* delafossite copper tantalum nitride: r2SCAN net magnetic moment 0.00 μB/formula unit
* B8Ce [R-3m, No. 166]: PBE net magnetic moment 0.00 μB/formula unit
* CrCuNi2O6 [P21/m, No. 11]: r2SCAN+U net magnetic moment 1.0 μB/formula unit
* Mg2Mn3O8 [C2/m]: r2SCAN+U net magnetic moment 0.00 μB/formula unit